Simulation summary

With SevenNet-0 (machine-learned potential), we obtain for monoclinic InB<sub>3</sub>P<sub>3</sub>As [Cm, monoclinic] a unit cell volume of 237.0 Å³ and a number of formula units Z of 2.
With DFT-r2SCAN, we obtain for orthorhombic Cu<sub>2</sub>InSn [Pmc2<sub>1</sub>, orthorhombic] a unit cell volume (Z = 2) of 142.2 Å³.
Calculations on C8H10N2 [P21/c] with r²SCAN+D3(BJ) yield a conventional cell volume (Z = 2) of 343.5 Å³.
With DFT-PBEsol, we obtain for rhombohedral ordered InGa<sub>0.5</sub>Al<sub>0.5</sub>Se<sub>3</sub> [R3, rhombohedral] a unit cell volume (hexagonal axes, 30 atoms) of 693.4 Å³.
Calculations on B2 LaHg with PET-OMAD-S (machine-learned potential) yield a cell volume V (2 atoms) of 56.49 Å³ and a volume per atom of 28.25 Å³.
With MACE-MPA-0 (a learned potential that was trained on PBE), at its own relaxed structure and not DFT's, we obtain for orthorhombic BaH<sub>2</sub> [Pnma, orthorhombic] a volume of the conventional unit cell (12 atoms) of 220.0 Å³ and a volume per atom of 18.33 Å³.
With DFT-r2SCAN, we obtain for coesite (SiO<sub>2</sub>) a unit cell volume (Z = 16) of 549.6 Å³ and a volume per atom of 11.45 Å³.
With DFT-r2SCAN, we obtain for triclinic NaLi<sub>5</sub>Ga<sub>7</sub>AlSb<sub>2</sub>Te<sub>12</sub> [P1, triclinic] a cell volume of 849.0 Å³ and a number of formula units Z of 1.
With DFT-r2SCAN, we obtain for triclinic Li<sub>2</sub>Y<sub>2</sub>FeS<sub>5</sub> [P-1, triclinic] a unit-cell volume of 851.6 Å³ and a number of atoms in the cell of 40.
Calculations on monoclinic CuZn<sub>2</sub>F<sub>8</sub> [C2/m, monoclinic] with DFT-r2SCAN yield a cell volume V of 246.0 Å³ and a number of formula units Z of 2.
Calculations on orthorhombic RhSn<sub>12</sub>Ge<sub>3</sub>O<sub>31</sub>F [Fmm2, orthorhombic] with DFT-HSE06 yield a unit cell volume of 2204 Å³ and a number of formula units Z of 4.
With SG4, we obtain for cubic Ta<sub>6</sub>GaSi [Pm-3, cubic] a unit cell volume (Z = 1) of 133.4 Å³.
Calculations on orthorhombic ordered InTe<sub>0.5</sub>Se<sub>0.5</sub> [Pmn2<sub>1</sub>, orthorhombic] with DFT-PBE yield a volume of the unit cell of 253.2 Å³ and a number of atoms in the cell of 8.
With PET-MAD-S 1.6 (machine-learned potential), we obtain for monoclinic In<sub>4</sub>AlAs<sub>5</sub> [Cm, monoclinic] a cell volume of 545.1 Å³, a number of formula units Z of 2 and a volume per atom of 27.25 Å³.
With PET-OMat-S (machine-learned potential), we obtain for tetragonal Ce<sub>4</sub>CuIn<sub>3</sub> [P4/mmm, tetragonal] a unit cell volume of 203.6 Å³ and a number of formula units Z of 1.
With DFT-HSE06, we obtain for orthorhombic LaMoO<sub>3</sub> [Pnma, orthorhombic] a volume of the conventional unit cell (Z = 4) of 262.6 Å³.
Calculations on triclinic Zn<sub>16</sub>TiSi<sub>15</sub>N<sub>32</sub> [P1, triclinic] with r²SCANh yield a volume of the conventional unit cell (Z = 1) of 660.5 Å³.
Calculations on hexagonal PdSi<sub>3</sub> [P6<sub>3</sub>/mmc, hexagonal] with DFT-r2SCAN yield a unit cell volume of 127.5 Å³, a number of formula units Z of 2 and a volume per atom of 15.94 Å³.
Calculations on orthorhombic VMo<sub>3</sub>Ge<sub>4</sub>Si<sub>4</sub> [Imm2, orthorhombic] with SevenNet-0 (machine-learned potential) yield a unit cell volume of 343.1 Å³ and a number of formula units Z of 2.
With DFT-PBEsol, we obtain for rhombohedral Ti<sub>3</sub>In<sub>2</sub> [R-3m, rhombohedral] a cell volume (hexagonal axes) of 274.2 Å³ and a number of formula units Z of 3.
Calculations on La6RuRh [R-3] with DFT-r2SCAN yield a unit-cell volume (hexagonal axes) of 840.7 Å³, a number of formula units Z of 3 and a volume per atom of 35.03 Å³.
Calculations on hexagonal YAu<sub>5</sub> [P6/mmm, hexagonal] with DFT-PBEsol yield a unit-cell volume of 118.7 Å³, a number of atoms in the cell of 6 and a volume per atom of 19.79 Å³.
With r²SCAN+rVV10, we obtain for C28H34N4O4 [P-1] a unit cell volume of 603.4 Å³ and a number of atoms in the cell of 70.
Calculations on orthorhombic SnGe<sub>2</sub>SiO<sub>8</sub> [Cmm2, orthorhombic] with PET-OMat-S (machine-learned potential) yield a unit cell volume of 239.7 Å³ and a number of formula units Z of 2.